When the (1 0 0) facet of SrTiIr (P4/nmm) (6.4 Å thick film) is calculated with DFT-PBEsol, the surface energy is 1.29 J/m².
When the (1 0 3) facet of Co4Ir5 (Immm) is calculated with DFT-r2SCAN, the surface energy is 2.23 J/m².
We ran DFT-r2SCAN on the (0 3 1) facet of Pd5Tl3 (Pmma) and found that its surface energy is 0.98 J/m².
When the (100) surface of NaAuO2 (Cmcm) (9.0 Å film) is calculated with SCAN+rVV10 (remark: doubtful: it includes the strain energy of another functional's geometry), the surface energy is 0.37 J/m².
When the (1 1 0) facet of FeAlF5 (Immm) (half a layer of F termination above F and FeAlF2) is calculated with r²SCAN+U, the surface energy is 0.65 J/m².
When the (0001) surface of PdAu3 (P63/mmc) (9.4 Å film) is calculated with r²SCAN+SOC (remark: doubtful: it includes the strain energy of another functional's geometry), the surface energy is 1.09 J/m².
When the (1 1 0) facet of Sc3NiC4 (Immm) (spin-restricted) is calculated with DFT-r2SCAN, the surface energy is 1.85 J/m².
When the (2 1 0) facet of LiSrSb (Pnma) is calculated with r²SCAN+rVV10, the surface energy is 0.74 J/m².
When the (1 0 0) facet of Ca6ZnAl (I4/mmm) (10.5 Å thick film) is calculated with DFT-PBEsol, the surface energy is 0.60 J/m².
We ran DFT-r2SCAN on the (01-12) surface of MgZr5Ru6 (P-3m1) and found that its surface energy is 2.50 J/m².
When the (0 1 0) facet of Sr3Ga4 (Immm) (7.1 Å thick film) is calculated with DFT-HSE06 (remark: doubtful: it includes the strain energy of another functional's geometry), the surface energy is 0.79 J/m².
When the (0 0 1) facet of Li2SrBr4 (Pnma) is calculated with r²SCAN+rVV10, the surface energy is 0.26 J/m².
When the (0 0 1) facet of dicalcium cuprate (Immm) (O termination above Ca) is calculated with DFT-r2SCAN, the surface energy is 0.92 J/m².
When the (0 0 1) facet of lutetium scandium oxide (Pnma) (10.6 Å thick film) is calculated with DFT-HSE06, the surface energy is 1.51 J/m².
We ran DFT-r2SCAN on the (1 1 0) facet of Y3ZnGa2 (P4/mmm) (5.0 Å thick film) and found that its surface energy is 1.14 J/m².
When the (1 0 0) facet of Ca3CoC4 (C2/m) (spin-restricted) is calculated with DFT-r2SCAN, the surface energy is 0.82 J/m².
When the (100) surface of LaNi2As2 (P4/nmm) (no spin) is calculated with DFT-r2SCAN, the surface energy is 1.02 J/m².
We ran DFT-PBEsol on the (11-21) facet of Ti6CO2 (P-31m) and found that its surface energy is 2.05 J/m².
We ran MS1 on the (0 1 0) facet of ScAu5 (C2/m) (6.1 Å thick film) (remark: doubtful: it includes the strain energy of another functional's geometry) and found that its surface energy is 1.23 J/m².
We ran DFT-r2SCAN on the (0 1 0) facet of CuGaSeS (Cc) and found that its surface energy is 0.46 J/m².
When the (1 0 0) facet of NbAu (Cmme) (3.6 Å thick film) is calculated with DFT-PBEsol, the surface energy is 2.00 J/m².
When the (11-20) facet of HfTa3C2As2 (P3m1) (8.3 Å thick film) is calculated with PET-OMat-S (machine-learned potential), the surface energy is 2.08 J/m².
We ran r²SCAN+rVV10 on the (0 0 1) facet of MgCd2As2 (P42/nmc) and found that its surface energy is 0.72 J/m².
When the (0 1 3) facet of WFeB (Pnma) is calculated with DFT-r2SCAN, the surface energy is 3.40 J/m².
We ran DFT-r2SCAN on the (10-10) facet of Ce2Co12P7 (P-6) and found that its surface energy is 1.74 J/m².
When the (10-14) facet of CaGaSn (P63/mmc) is calculated with DFT-r2SCAN, the surface energy is 0.66 J/m².
We ran DFT-r2SCAN on the (012) surface of Fe2CuGe2 (Pmma) and found that its surface energy is 1.58 J/m².
We ran r²SCAN+rVV10 on the (0001) facet of titanium disulphide (P63/mmc) (S termination above Ti) and found that its surface energy is 0.12 J/m².
We ran DFT-PBEsol on the (100) surface of TaRh (Pmma) (13.6 Å film) and found that its surface energy is 2.50 J/m².
We ran DFT-r2SCAN on the (1 0 0) facet of Ag3Ge5P6 (I-43m) and found that its surface energy is 0.91 J/m².
We ran r²SCAN+rVV10 on the (10-14) facet of NaDySe2 (R-3m) (NaDySe2 termination above NaDySe2) and found that its surface energy is 0.57 J/m².
When the (105) surface of Au2InGaTe4 (I-4) is calculated with DFT-r2SCAN, the surface energy is 0.19 J/m².